DFT results

With r2SCAN, we obtain for Sr5Al2Si7 [C2/m] an average Bader volume of Sr of 20.4 Å3, an average Bader volume of Al of 13.7 Å3 and an average Bader volume of Si of 31.5 Å3. Calculations on the XPS Zn 2p signal of Zn₂SeS [R3m] (reference: zinc, in space group 194) with r2SCAN yield a VBM-referenced binding energy (BE) of 1021.25 eV, a core-level binding energy shift of -0.55 eV, a core-level binding energy shift due to initial-state effects of -1.74 eV and a final-state contribution to the core-level shift of 1.18 eV. Calculations on B₄AlP₃Sb₂ [Imm2] with r2SCAN yield a mass density of 4.299 g/cm³, an average distance from each atom to its closest neighbor of 2.113 Å, a lattice constant a of 3.444 Å, a b of 3.543 Å, a unit-cell parameter c of 25.74 Å and a mean bond length between the B site and its 4 nearest neighbours of 2.113 Å. Calculations on V2MnGa [Immm] with r2SCAN yield an average imaginary part of the interband relative permittivity (800–2500 nm) of 19. With spin-polarised G₀W₀@r2SCAN, we obtain for TaVO4 [I41md] (start: r²SCAN) a r²SCAN-based G₀W₀ offset of the lowest unoccupied d level above the conduction band edge of 0.00 eV. Calculations on Mg on Zr's site next to Nb on Zr's site in monoclinic ZrO2 [P21/c] with HSE06 (remark: the host may rearrange around Mg_Zr–Nb_Zr(+2)) yield a total magnetization for charge state q = +2 of 1 Bohr magnetons. Calculations on Ba4Ir3O10 [Cmce] with r2SCAN yield a density of states at the Fermi level with spin-orbit coupling of 0.32 per eV per atom. With r2SCAN+rVV10 and r2SCAN, we obtain for SmKS₂ [R3̄m] a strongest infrared line wavenumber of 179 cm-1, a highest infrared intensity among the vibrational modes of 1176 km/mol, a total IR intensity of 1488 km/mol and a highest infrared-active longitudinal optical mode frequency of 298 cm-1. Calculations on AlCuPd₂ [I4/mmm] with r2SCAN yield a formation energy from the elements of -0.64 eV atom⁻¹. Calculations on Ce4GePo3 [I4/mmm] with r2SCAN+rVV10 yield an average Bader volume of Ce of 24.5 Å3, an average Bader volume of Ge of 40.5 Å3 and an average Bader volume of Po of 44.3 Å3. Calculations on V₃Na₅F₁₂ [P6̄2m] with r2SCAN+U yield a spin polarisation of the current of 100 %. With OFR2, we obtain for RhMo [P4/mmm] (ε_biax = -0.8% in the (001) plane) a calculated bandgap of 0.00 eV. When unstrained RhMo (phase not stated) is measured, the band gap is 0 eV (a metal, no gap). Calculations on Ga₂Ag₂Se₃S [C2] with r2SCAN yield a modulus of rigidity (G) of 17.8 GPa, a Young modulus of 48.0 GPa, a transverse contraction ratio of 0.35, a mass density of 5.42 g/cm³, a K of 49.3 GPa and a universal anisotropic index of 1.1. With r2SCAN, we obtain for a neutral Se vacancy defect in Chevrel-phase Mo₆TlSe₈ (Se-rich conditions) a formation energy E_f of 2.45 eV. Calculations on MgPTe₃ [C2/m] with r2SCAN+rVV10 yield an energy of exfoliation of 15.4 meV/Å², an exfoliation energy E_exf of 65 meV atom⁻¹, an interlayer binding energy for an energetically more favourable stacking of 16.2 meV/Å² and a monolayer ionization energy of 5.54 eV. Calculations on Ag₅Ni₄ [I4/mmm] with PBEsol+DMFT yield a maximum dynamically screened moment of a d shell in the paramagnetic state of 0.405 Bohr magnetons, a maximum short-time (τ = 0) d-shell moment of 1.014 Bohr magnetons and a quasiparticle mass renormalisation of 2.718. With r2SCAN, we obtain for Mg₃SeS₂ [Cc] a stiffness coefficient c44 of 17.3 GPa, a stiffness coefficient c55 of 17.2 GPa, a stiffness coefficient c66 of 23.5 GPa, a stiffness coefficient c15 of 9.1 GPa, a stiffness coefficient c25 of -8.9 GPa and a stiffness coefficient c35 of 0.0 GPa. Calculations on a neutral O vacancy defect in orthorhombic TaNaO₃ [Pnma] with r2SCAN yield a net magnetic moment of the vacancy supercell relative to the pristine supercell of 0.00 Bohr magnetons. With HSE06 with spin–orbit coupling, we obtain for holes in TiNb(PO4)3 [R3c] (remark: The holes are so heavy that they may hop rather than move in bands, which the calculation assumes) a maximum power factor per unit relaxation time (PF/τ) at 300 K of 9.0 ×10¹⁰ W/(m K² s), a maximum power factor per unit relaxation time (PF/τ) at 600 K of 11 ×10¹⁰ W/(m K² s) and a maximum power factor per unit relaxation time (PF/τ) at 900 K of 12 ×10¹⁰ W/(m K² s). Calculations on SnAuPdLa [P6₃mc] with r2SCAN yield a closest Pd–Sn contact distance of 2.80 Å, a closest Au–Sn contact distance of 2.89 Å and a closest La–Au contact distance of 3.14 Å. With r2SCAN+rVV10, we obtain for BaAuSb3 [P21/m] a stiffness coefficient c11 of 85.7 GPa, a stiffness coefficient c12 of 47.9 GPa, a stiffness coefficient c13 of 36.9 GPa, a stiffness coefficient c22 of 65.2 GPa, a stiffness coefficient c23 of 40.4 GPa and a stiffness coefficient c33 of 71.8 GPa. Calculations on Ba2YNbO6 [C2/m] with r2SCAN yield an energy separation ΔE to the next valence band of 0.01 eV. With r2SCAN with HSE06 band edges, we obtain for a vanadium-for-Zn substitution in Zn₂HgS₃ [Fdd2] (8a position with (x, y, z) = (0, 0, 1.0)) an unpaired electron number in the q = +3 state of 0.00, an unpaired electron number in the q = +2 state of 1, an unpaired electron number in the q = +1 state of 2 and an unpaired electron number in the q = 0 state of 3. Calculations on AgAuF₄(100) covered by AlGaAs₂(001) [zincblende (100)] with r2SCAN+rVV10 with HSE06 band edges yield a VBO (AlGaAs₂ relative to AgAuF₄) of 1.60 eV. With r2SCAN, we obtain for the (021) surface of Ce2Ni4Al3 [Cmce] (no spin) an E_surf of 1.44 J m-2. With r2SCAN+rVV10, we obtain for chalcopyrite AlInAs₂ (temperature: 300 K) a frequency at which the normalised accumulated lattice thermal conductivity reaches 50% of 38 cm-1 and a frequency at which the normalised accumulated lattice thermal conductivity reaches 90% of 95 cm-1. With r2SCAN, we obtain for Ir₂MgSc₄ [R3̄m] a formation energy from the elements of -0.70 eV atom⁻¹. With r2SCAN, we obtain for VScN₂ [P6₃/mmc] an average volume per atom of 9.7 Å³/atom. Calculations on GaNaFr₂P₂ [Ibam] with r2SCAN+rVV10 yield an energy separation ΔE to the next valence band of 0.00 eV. With r2SCAN with spin–orbit coupling, we obtain for AlHgKF₆ [P3̄1c] a valence-band spin splitting of 0.00 meV, a spin-splitting coefficient αVB of 0.00 eV Å, a conduction-electron spin splitting of 0.00 meV and a conduction-band spin-splitting coefficient α of 0.00 eV Å. Calculations on MnYFrSe₃ [Cmcm] with r2SCAN+rVV10 yield a size of the Mn NMR quadrupolar coupling CQ of 26.8 MHz and a highest ν_NQR(Mn) of 7.94 MHz. With HSE06 with spin–orbit coupling, we obtain for holes in 2H-WTe₂ a maximum power factor per unit relaxation time (PF/τ) at 300 K of 6.7 ×10¹⁰ W/(m K² s), a maximum power factor per unit relaxation time (PF/τ) at 600 K of 15 ×10¹⁰ W/(m K² s) and a maximum power factor per unit relaxation time (PF/τ) at 900 K of 24 ×10¹⁰ W/(m K² s).